Calculated properties

| Crystal | Symmetry | Case | Functional | Result |
|---|---|---|---|---|
| ordered Mg0.25Cd0.75O | No. 215 | T = 300 K | r2SCAN | 50% quantile of the κL-weighted phonon frequency distribution for a 100 nm grain size 62 cm⁻¹; 90% quantile of the κL-weighted phonon frequency distribution for a 100 nm grain size 113 cm⁻¹ |
| K5La4Si4O16F | I-4 | at 600 K | r2SCAN | 50% quantile of the κL-weighted phonon frequency distribution for a 100 nm grain size 53 cm⁻¹; 90% quantile of the κL-weighted phonon frequency distribution for a 100 nm grain size 221 cm⁻¹ |
| calcium niobium nitride Ca2NbN3 | No. 36 | T = 600 K | r2SCAN | 50% quantile of the κL-weighted phonon frequency distribution for a 100 nm grain size 100 cm⁻¹; 90% quantile of the κL-weighted phonon frequency distribution for a 100 nm grain size 232 cm⁻¹ |
| Ga2Al2Sb2O9 | Pbam | at 600 K | r2SCAN | 90% quantile of the κL-weighted phonon frequency distribution for a 100 nm grain size 485 cm⁻¹ |
| B3BiNiO7 | No. 39 | T = 600 K | r²SCAN+U | 50% quantile of the κL-weighted phonon frequency distribution for a 100 nm grain size 159 cm⁻¹; 90% quantile of the κL-weighted phonon frequency distribution for a 100 nm grain size 683 cm⁻¹ |
| barium strontium telluride Ba5SrTe6 | No. 12 | T = 600 K | r²SCAN+rVV10 | 50% quantile of the κL-weighted phonon frequency distribution for a 100 nm grain size 49 cm⁻¹; 90% quantile of the κL-weighted phonon frequency distribution for a 100 nm grain size 79 cm⁻¹ |
| Cs4USe5 | I4 | at 300 K | r²SCAN+rVV10 | 50% quantile of the κL-weighted phonon frequency distribution for a 100 nm grain size 25 cm⁻¹; 90% quantile of the κL-weighted phonon frequency distribution for a 100 nm grain size 61 cm⁻¹ |
| MnP2O6 | C2/c | at 300 K | r²SCAN+U | 50% quantile of the κL-weighted phonon frequency distribution for a 100 nm grain size 90 cm⁻¹ |
| manganese hexacyanoosmate(II) | No. 162 | T = 300 K | r2SCAN | 50% quantile of the κL-weighted phonon frequency distribution for a 100 nm grain size 59 cm⁻¹; 90% quantile of the κL-weighted phonon frequency distribution for a 100 nm grain size 152 cm⁻¹ |
| RbY2CuS4 | Cmcm | at 600 K | r2SCAN | 50% quantile of the κL-weighted phonon frequency distribution for a 100 nm grain size 53 cm⁻¹; 90% quantile of the κL-weighted phonon frequency distribution for a 100 nm grain size 125 cm⁻¹ |
| Be2K2O11Si3Zn2 | No. 74 | T = 600 K | r2SCAN | 50% quantile of the κL-weighted phonon frequency distribution for a 100 nm grain size 65 cm⁻¹; 90% quantile of the κL-weighted phonon frequency distribution for a 100 nm grain size 459 cm⁻¹ |
| SrTc2O8 | R-3 | at 300 K | r2SCAN | 50% quantile of the κL-weighted phonon frequency distribution for a 100 nm grain size 40 cm⁻¹ |
| Na4Al3Ge3O12Cl | P-43n | at 300 K | r2SCAN | 50% quantile of the κL-weighted phonon frequency distribution for a 100 nm grain size 52 cm⁻¹; 90% quantile of the κL-weighted phonon frequency distribution for a 100 nm grain size 135 cm⁻¹ |
| lithium barium rhenium nitride LiBa2ReN4 | No. 11 | T = 300 K | r2SCAN | 50% quantile of the κL-weighted phonon frequency distribution for a 100 nm grain size 56 cm⁻¹; 90% quantile of the κL-weighted phonon frequency distribution for a 100 nm grain size 350 cm⁻¹ |
| Fe3O13P3Sr | No. 11 | T = 600 K | r²SCAN+U | 50% quantile of the κL-weighted phonon frequency distribution for a 100 nm grain size 66 cm⁻¹; 90% quantile of the κL-weighted phonon frequency distribution for a 100 nm grain size 321 cm⁻¹ |
| zinc manganese fluoride ZnMnF6 | No. 148 | T = 300 K | r²SCAN+U | 50% quantile of the κL-weighted phonon frequency distribution for a 100 nm grain size 71 cm⁻¹; 90% quantile of the κL-weighted phonon frequency distribution for a 100 nm grain size 185 cm⁻¹ |
| CuTi2O2(PO4)2 | P21/c | at 600 K | r2SCAN | 50% quantile of the κL-weighted phonon frequency distribution for a 100 nm grain size 85 cm⁻¹; 90% quantile of the κL-weighted phonon frequency distribution for a 100 nm grain size 437 cm⁻¹ |
| K2O6TeTh | No. 225 | T = 300 K | r2SCAN | 50% quantile of the κL-weighted phonon frequency distribution for a 100 nm grain size 91 cm⁻¹; 90% quantile of the κL-weighted phonon frequency distribution for a 100 nm grain size 175 cm⁻¹ |
| cesium potassium copper fluoride Cs2KCuF6 | No. 225 | T = 300 K | r2SCAN | 50% quantile of the κL-weighted phonon frequency distribution for a 100 nm grain size 47 cm⁻¹; 90% quantile of the κL-weighted phonon frequency distribution for a 100 nm grain size 111 cm⁻¹ |
| thorium triselenide | No. 11 | T = 300 K | r²SCAN+rVV10 | 50% quantile of the κL-weighted phonon frequency distribution for a 100 nm grain size 42 cm⁻¹; 90% quantile of the κL-weighted phonon frequency distribution for a 100 nm grain size 126 cm⁻¹ |
| La2OS2 | No. 14 | T = 300 K | r2SCAN | 50% quantile of the κL-weighted phonon frequency distribution for a 100 nm grain size 54 cm⁻¹; 90% quantile of the κL-weighted phonon frequency distribution for a 100 nm grain size 139 cm⁻¹ |
| Ca5TeSe4 | I4/m | at 300 K | r²SCAN+rVV10 | 50% quantile of the κL-weighted phonon frequency distribution for a 100 nm grain size 84 cm⁻¹; 90% quantile of the κL-weighted phonon frequency distribution for a 100 nm grain size 129 cm⁻¹ |
| ZrF4 | P42/m | at 600 K | r2SCAN | 50% quantile of the κL-weighted phonon frequency distribution for a 100 nm grain size 76 cm⁻¹; 90% quantile of the κL-weighted phonon frequency distribution for a 100 nm grain size 180 cm⁻¹ |
| AlO6TeY | No. 163 | T = 600 K | r2SCAN | 50% quantile of the κL-weighted phonon frequency distribution for a 100 nm grain size 99 cm⁻¹; 90% quantile of the κL-weighted phonon frequency distribution for a 100 nm grain size 271 cm⁻¹ |
| MgO6TeZn2 | No. 15 | T = 300 K | r2SCAN | 50% quantile of the κL-weighted phonon frequency distribution for a 100 nm grain size 62 cm⁻¹; 90% quantile of the κL-weighted phonon frequency distribution for a 100 nm grain size 214 cm⁻¹ |
| yttrium scandium nitride Y5ScN6 | No. 12 | T = 300 K | r2SCAN | 50% quantile of the κL-weighted phonon frequency distribution for a 100 nm grain size 114 cm⁻¹; 90% quantile of the κL-weighted phonon frequency distribution for a 100 nm grain size 292 cm⁻¹ |
| RbK3Au2As2 | Pm | at 300 K | r²SCAN+rVV10 | 50% quantile of the κL-weighted phonon frequency distribution for a 100 nm grain size 30 cm⁻¹; 90% quantile of the κL-weighted phonon frequency distribution for a 100 nm grain size 101 cm⁻¹ |
| Ca3Al2N4 | C2/c | at 300 K | r2SCAN | 50% quantile of the κL-weighted phonon frequency distribution for a 100 nm grain size 100 cm⁻¹; 90% quantile of the κL-weighted phonon frequency distribution for a 100 nm grain size 369 cm⁻¹ |
| NiSeO2 | P1 | at 600 K | r²SCAN+U | 50% quantile of the κL-weighted phonon frequency distribution for a 100 nm grain size 50 cm⁻¹; 90% quantile of the κL-weighted phonon frequency distribution for a 100 nm grain size 160 cm⁻¹ |
| Co3Cr4O24P6 | No. 2 | T = 300 K | r²SCAN+U | 50% quantile of the κL-weighted phonon frequency distribution for a 100 nm grain size 81 cm⁻¹; 90% quantile of the κL-weighted phonon frequency distribution for a 100 nm grain size 249 cm⁻¹ |
| half-Heusler AsCoZr | - | T = 300 K | r2SCAN | 50% quantile of the κL-weighted phonon frequency distribution for a 100 nm grain size 142 cm⁻¹; 90% quantile of the κL-weighted phonon frequency distribution for a 100 nm grain size 211 cm⁻¹ |
| CdGeN2 | Pna21 | at 300 K | r2SCAN | 50% quantile of the κL-weighted phonon frequency distribution for a 100 nm grain size 74 cm⁻¹; 90% quantile of the κL-weighted phonon frequency distribution for a 100 nm grain size 224 cm⁻¹ |